DFT results

| Formula | Symmetry | Functional | Lightness (L*) | CIELAB a* | CIE 1976 b* coordinate | C*$_{ab}$ |
|---|---|---|---|---|---|---|
| Hf$_2$RhAu$_6$ | C2/m | r²SCAN | 77 | 0.00 | 1 | 1 |
| Pd$_4$Cu$_4$Ag | P-1 | r²SCAN | 82 | 1 | 5 | 5 |
| NaYbP$_2$S$_6$ | P-1 | r²SCAN | 47 | 0.00 | -4 | 4 |
| Mg$_5$Au$_3$ | P6$_3$/mcm | r²SCAN | 92 | -1 | 4 | 4 |
| ScNiAs | P6$_3$mc | r²SCAN | 76 | -3 | 3 | 4 |
| La$_2$Cu$_3$Zn$_2$ | Cmcm | r²SCAN | 82 | 0.00 | 6 | 6 |
| La$_3$Rh$_8$Au | R-3m | r²SCAN | 83 | 2 | 4 | 5 |
| Y$_2$Pd$_3$ZnGa$_4$ | P-4m2 | r²SCAN | 81 | 3 | 16 | 16 |
| ordered NiGa$_{0.75}$Al$_{0.25}$ | R3 | r²SCAN | 78 | -2 | 4 | 4 |
| Ca$_3$Pd$_4$Si$_4$ | I-43m | r²SCAN | 78 | -4 | 12 | 12 |
| Sb | Cmce | r2SCAN+rVV10 | 81 | -1 | 0.00 | 1 |
| Zr$_4$InN | P2/m | r²SCAN | 76 | 1 | 1 | 2 |